Computed values

According to DFT-r2SCAN, the (010) facet of AlCo₂Mn₅ (No. 31) has a work function Φ of 4.4 eV. According to r2SCAN+rVV10, Pb₃BaTe₄ (No. 166) has an elastic shear modulus of 24 GPa and a Young's modulus of 59 GPa. At the DFT-r2SCAN level, CaLaNS (R3m) (at 300 K) shows a 100 × F_cubic/F_harmonic at classical thermal displacements of 15, a four-phonon percentage of the total scattering rate of heat-carrying phonons of 9 and a percentage contribution of tunneling to thermal conductivity of 3. At the DFT-r2SCAN level, Sn₂In₃RuSc₃ (No. 189) shows a number of 5p electrons per indium atom in filled states of 2.2, a mean energy of the filled indium 5p states measured from the Fermi level of -3.37 eV, a number of 5s electrons per tin atom in filled states of 1.3, a mean energy of the filled tin 5s states measured from the Fermi level of -7.98 eV, a number of 5p electrons per tin atom in filled states of 3.2 and a mean energy of the filled tin 5p states measured from the Fermi level of -2.84 eV. At the DFT-r2SCAN level, SrAg7F12 (Cm) shows a partial DOS of Ag 4d states at EF per eV and Ag atom of 0.17, a partial DOS of Sr 4d states at EF per eV and Sr atom of 0.002 and a partial DOS of F 2p states at EF per eV and F atom of 0.052. At the r2SCAN+U level, MoNb₃O₈ (No. 8) shows a max. atomic moment of 1.60 μ_B, a volume magnetization μ0M of 0.00 T and a ferromagnetic stabilization energy relative to the lowest competing magnetic order of -41 meV per magnetic atom. According to r2SCAN+rVV10, nickel monoaluminide (110) (Pm3̄m) on a FeNi₃(110) (Pm3̄m) substrate has a work of separation W_sep of 3.76 J/m^2, a minimum interfacial distance of 2.31 Å and a contact potential difference Φ(NiAl) − Φ(FeNi₃) of 0.489 eV. At the DFT-r2SCAN level, MoTa₂Ti₃B₄ (No. 38) shows an enthalpy of formation of -0.7 eV atom⁻¹. According to DFT-r2SCAN, Co₄Fe₃Ge₂ (No. 164) has a max. phonon frequency of 298 cm⁻¹, an average phonon wavenumber of 210 cm⁻¹, a Debye temperature ΘD based on the mean phonon frequency ⟨ω⟩ of 403 K, a maximum phonon gap of 0 cm⁻¹, a zero-point energy correction of 39.0 meV/atom and a specific heat capacity at constant volume cV (T = 298 K) of 0.374 kJ/(kg K). According to DFT-HSE06, IST (In₃SbTe₂) (No. 139) has a calculated band gap including spin-orbit coupling of 0.00 eV. According to r2SCAN+rVV10, La₃P₂ (No. 166) has a magnetization M of 0.0 μ_B/atom. At the AM05 level, Zn7HgSe7Te (P3m1) (+2% uniaxial strain along [0001]) (remark: doubtful: the gap is so narrow that the bands may be crossed or inverted) shows a calculated Eg of 0.1 eV.